{"formula": "Rb3CaSn2Br9", "sg": "P-3m1", "xc": "r2SCAN with spin–orbit coupling", "VB spin splitting [meV]": 0.00, "valence-band spin-splitting constant [eV Å]": 0.00, "spin-orbit split-off energy of the conduction band [eV]": 0.42, "energy separation of the spin-split conduction bands [meV]": 0.00, "k-linear conduction-band spin-splitting coefficient [eV Å]": 0.00}
{"formula": "C7H5N (benzonitrile)", "sg": "C2/c", "xc": "r2SCAN+rVV10 shifted to the HSE06 gap", "optical absorption edge at 1 μm⁻¹ (direct transitions only) [eV]": 4.46, "calculated absorption edge offset above Eg [eV]": 0.18, "optical absorption edge at 10 μm⁻¹ (direct transitions only) [eV]": 4.48, "589 nm absorption coefficient due to k-conserving transitions [per μm]": 0.00, "limiting efficiency of a 0.5-micrometre-thick solar cell based on the direct absorption spectrum [%]": 0.0}
{"formula": "cubic CaSiO3 perovskite", "sg": "Pm-3m", "case": "-1% uniaxial strain along [001]", "xc": "HSE06", "lowest zone-center optical phonon frequency (negative if imaginary) [cm⁻¹]": 230.2}
{"formula": "Y2IrO6", "sg": "P21/c", "xc": "r2SCAN", "enthalpy of formation [eV per atom]": -2.47}